DFT results

compound	space group	functional	result
cubic lithium antimonide	Fm3̄m	SCAN	unit cell volume (16 atoms) 280.0 Å³; volume per atom 17.50 Å³
orthorhombic YAlS₃	Ama2	r2SCAN+rVV10	unit cell volume (Z = 4) 506.8 Å³
Rb2Pb3I8	C2/m	r2SCAN+rVV10	unit cell volume (Z = 2) 1259 Å³; volume per atom 48.41 Å³
trigonal Ni₄Ta₂O₉	P3̄c1	r2SCAN+U	unit cell volume (30 atoms) 318.0 Å³
monoclinic SnSiO₄	Pc	DFT (LDA)	unit cell volume 182.8 Å³; number of formula units Z 2
trigonal Mg₃Zn₃S₄Te₂	P3m1	PET-OMat-S (machine-learned potential)	unit cell volume (12 atoms) 298.2 Å³; volume per atom 24.85 Å³
LaYF6	P2/m	PET-MAD-S 1.6 (machine-learned potential)	unit cell volume (Z = 1) 129.2 Å³; volume per atom 16.15 Å³
hexagonal InZrAg	P6₃/mmc	DFT-r2SCAN	unit cell volume 122.5 Å³; number of formula units Z 2; volume per atom 20.42 Å³
tetragonal KGaTe₂	I4̄2d	DFT-r2SCAN	unit cell volume (Z = 4) 582.1 Å³; volume per atom 36.38 Å³
InGa3SbAs3	Amm2	DFT-PBE	unit cell volume 430.4 Å³; number of formula units Z 2
Sr2ZrTiO6	P4/mcc	MACE-MPA-0 (machine-learned potential)	unit cell volume 266.7 Å³; number of formula units Z 2
hexagonal Ca₃PtSn₃Bi₂	P6̄2m	r2SCAN+rVV10	unit cell volume (Z = 1) 247.0 Å³